DFT results

Ga1 S6 Y3 [Cmc2$_{1}$] was studied in r2SCAN meta-GGA, where its vibrational free energy (50 K) equals 38 meV/atom, its vibrational free energy (100 K) equals 35 meV/atom, its vibrational free energy (200 K) equals 20 meV/atom, its vibrational free energy (298 K) equals -6 meV/atom, its vibrational free energy (600 K) equals -126 meV/atom and its vibrational free energy (1000 K) equals -343 meV/atom. Sc2 Se2 Te1 [Immm] was studied in r2SCAN+rVV10, where its vibrational free energy (50 K) equals 28 meV/atom, its vibrational free energy (100 K) equals 23 meV/atom, its vibrational free energy (200 K) equals 1 meV/atom, its vibrational free energy (298 K) equals -31 meV/atom, its vibrational free energy (600 K) equals -175 meV/atom and its vibrational free energy (1000 K) equals -425 meV/atom. Within r2SCAN+rVV10, Mg4 Mn1 Te5 [I-4] is found to have a vibrational free energy (50 K) of 27 meV/atom, a vibrational free energy (100 K) of 21 meV/atom, a vibrational free energy (200 K) of -3 meV/atom, a vibrational free energy (298 K) of -38 meV/atom, a vibrational free energy (600 K) of -189 meV/atom and a vibrational free energy (1000 K) of -448 meV/atom. spinel Dy$_{2}$CdS$_{4}$ was studied in r2SCAN+rVV10, where its vibrational free energy (50 K) equals 33 meV/atom, its vibrational free energy (100 K) equals 28 meV/atom, its vibrational free energy (200 K) equals 9 meV/atom, its vibrational free energy (298 K) equals -21 meV/atom, its vibrational free energy (600 K) equals -155 meV/atom and its vibrational free energy (1000 K) equals -392 meV/atom. As4 Cd1 In4 Se1 [R3m] was studied in r2SCAN+rVV10, where its vibrational free energy (50 K) equals 25 meV/atom, its vibrational free energy (100 K) equals 19 meV/atom, its vibrational free energy (298 K) equals -42 meV/atom, its vibrational free energy (600 K) equals -196 meV/atom and its vibrational free energy (1000 K) equals -460 meV/atom. Within r2SCAN meta-GGA, Cu1 Ge1 Mn2 S4 [I-42m] is found to have a vibrational free energy (50 K) of 34 meV/atom, a vibrational free energy (100 K) of 30 meV/atom, a vibrational free energy (200 K) of 11 meV/atom, a vibrational free energy (298 K) of -18 meV/atom, a vibrational free energy (600 K) of -150 meV/atom and a vibrational free energy (1000 K) of -383 meV/atom. Within r2SCAN meta-GGA, Sr2PtInO6 [P21/c] is found to have a vibrational free energy (50 K) of 54 meV/atom, a vibrational free energy (100 K) of 52 meV/atom, a vibrational free energy (200 K) of 40 meV/atom, a vibrational free energy (298 K) of 19 meV/atom, a vibrational free energy (600 K) of -82 meV/atom and a vibrational free energy (1000 K) of -273 meV/atom. Within r2SCAN meta-GGA, defect chalcopyrite MnGa$_{2}$S$_{4}$ is found to have a vibrational free energy (50 K) of 41 meV/atom, a vibrational free energy (100 K) of 38 meV/atom, a vibrational free energy (200 K) of 23 meV/atom, a vibrational free energy (298 K) of -2 meV/atom, a vibrational free energy (600 K) of -120 meV/atom and a vibrational free energy (1000 K) of -335 meV/atom. Mg1 O6 Pd1 Pt2 [Cmmm] was studied in r2SCAN meta-GGA, where its vibrational free energy (50 K) equals 75 meV/atom, its vibrational free energy (100 K) equals 74 meV/atom, its vibrational free energy (200 K) equals 66 meV/atom, its vibrational free energy (298 K) equals 52 meV/atom, its vibrational free energy (600 K) equals -24 meV/atom and its vibrational free energy (1000 K) equals -181 meV/atom. Ho2 S3 [Pnma] was studied in r2SCAN meta-GGA, where its vibrational free energy (50 K) equals 35 meV/atom, its vibrational free energy (100 K) equals 31 meV/atom, its vibrational free energy (200 K) equals 14 meV/atom, its vibrational free energy (298 K) equals -14 meV/atom, its vibrational free energy (600 K) equals -141 meV/atom and its vibrational free energy (1000 K) equals -368 meV/atom. Within r2SCAN+rVV10, B1 H6 N1 [Cmc2$_{1}$] is found to have a vibrational free energy (50 K) of 245 meV/atom, a vibrational free energy (100 K) of 244 meV/atom, a vibrational free energy (200 K) of 239 meV/atom, a vibrational free energy (298 K) of 231 meV/atom, a vibrational free energy (600 K) of 189 meV/atom and a vibrational free energy (1000 K) of 99 meV/atom. K1 N1 O3 [R3m] was studied in r2SCAN meta-GGA, where its vibrational free energy (50 K) equals 89 meV/atom, its vibrational free energy (100 K) equals 85 meV/atom, its vibrational free energy (200 K) equals 70 meV/atom, its vibrational free energy (298 K) equals 47 meV/atom, its vibrational free energy (600 K) equals -55 meV/atom and its vibrational free energy (1000 K) equals -241 meV/atom. P1 S4 Sr1 Tl1 [Pnma] was studied in r2SCAN+rVV10, where its vibrational free energy (50 K) equals 38 meV/atom, its vibrational free energy (100 K) equals 32 meV/atom, its vibrational free energy (200 K) equals 10 meV/atom, its vibrational free energy (298 K) equals -22 meV/atom, its vibrational free energy (600 K) equals -160 meV/atom and its vibrational free energy (1000 K) equals -402 meV/atom. Cu1 Mg1 O2 [Cmme] was studied in r2SCAN meta-GGA, where its vibrational free energy (50 K) equals 63 meV/atom, its vibrational free energy (100 K) equals 62 meV/atom, its vibrational free energy (200 K) equals 55 meV/atom, its vibrational free energy (298 K) equals 41 meV/atom, its vibrational free energy (600 K) equals -41 meV/atom and its vibrational free energy (1000 K) equals -205 meV/atom. Within r2SCAN meta-GGA, Ho3Cu3Sb4 [I-43d] is found to have a vibrational free energy (50 K) of 22 meV/atom, a vibrational free energy (100 K) of 17 meV/atom, a vibrational free energy (200 K) of -7 meV/atom, a vibrational free energy (298 K) of -43 meV/atom, a vibrational free energy (600 K) of -198 meV/atom and a vibrational free energy (1000 K) of -462 meV/atom. Within r2SCAN+rVV10, BaSnP2Se8 [P-3] is found to have a vibrational free energy (50 K) of 28 meV/atom, a vibrational free energy (100 K) of 22 meV/atom, a vibrational free energy (200 K) of -4 meV/atom, a vibrational free energy (298 K) of -40 meV/atom, a vibrational free energy (600 K) of -193 meV/atom and a vibrational free energy (1000 K) of -455 meV/atom. Within r2SCAN+U, O7 V2 Y2 [P-1] is found to have a vibrational free energy (50 K) of 67 meV/atom, a vibrational free energy (100 K) of 66 meV/atom, a vibrational free energy (200 K) of 57 meV/atom, a vibrational free energy (298 K) of 40 meV/atom, a vibrational free energy (600 K) of -47 meV/atom and a vibrational free energy (1000 K) of -217 meV/atom. B6 O12 Te1 Zn4 [I-43m] was studied in r2SCAN meta-GGA, where its vibrational free energy (50 K) equals 103 meV/atom, its vibrational free energy (100 K) equals 102 meV/atom, its vibrational free energy (200 K) equals 96 meV/atom, its vibrational free energy (298 K) equals 85 meV/atom, its vibrational free energy (600 K) equals 23 meV/atom and its vibrational free energy (1000 K) equals -110 meV/atom. Ni3 P2 Se8 [P-3m1] was studied in r2SCAN+rVV10, where its vibrational free energy (50 K) equals 35 meV/atom, its vibrational free energy (100 K) equals 30 meV/atom, its vibrational free energy (200 K) equals 9 meV/atom, its vibrational free energy (298 K) equals -21 meV/atom, its vibrational free energy (600 K) equals -157 meV/atom and its vibrational free energy (1000 K) equals -395 meV/atom. Within r2SCAN meta-GGA, Ca1 H4 N12 P6 [Cmce] is found to have a vibrational free energy (50 K) of 148 meV/atom, a vibrational free energy (100 K) of 147 meV/atom, a vibrational free energy (200 K) of 144 meV/atom, a vibrational free energy (298 K) of 136 meV/atom, a vibrational free energy (600 K) of 86 meV/atom and a vibrational free energy (1000 K) of -25 meV/atom. gamma-BaP$_{2}$O$_{6}$ was studied in r2SCAN meta-GGA, where its vibrational free energy (50 K) equals 92 meV/atom, its vibrational free energy (100 K) equals 90 meV/atom, its vibrational free energy (200 K) equals 80 meV/atom, its vibrational free energy (298 K) equals 64 meV/atom, its vibrational free energy (600 K) equals -17 meV/atom and its vibrational free energy (1000 K) equals -175 meV/atom. Within r2SCAN meta-GGA, strontianite (SrCO3) [Pnma] is found to have a vibrational free energy (50 K) of 97 meV/atom, a vibrational free energy (100 K) of 96 meV/atom, a vibrational free energy (200 K) of 85 meV/atom, a vibrational free energy (298 K) of 68 meV/atom, a vibrational free energy (600 K) of -15 meV/atom and a vibrational free energy (1000 K) of -175 meV/atom. Within r2SCAN meta-GGA, double perovskite La$_{2}$MgTiO$_{6}$ is found to have a vibrational free energy (50 K) of 61 meV/atom, a vibrational free energy (100 K) of 60 meV/atom, a vibrational free energy (200 K) of 50 meV/atom, a vibrational free energy (298 K) of 33 meV/atom, a vibrational free energy (600 K) of -58 meV/atom and a vibrational free energy (1000 K) of -234 meV/atom. Ga4 Pt13 Y6 [Im-3m] was studied in r2SCAN meta-GGA, where its vibrational free energy (50 K) equals 22 meV/atom, its vibrational free energy (100 K) equals 17 meV/atom, its vibrational free energy (200 K) equals -8 meV/atom, its vibrational free energy (298 K) equals -45 meV/atom, its vibrational free energy (600 K) equals -201 meV/atom and its vibrational free energy (1000 K) equals -468 meV/atom.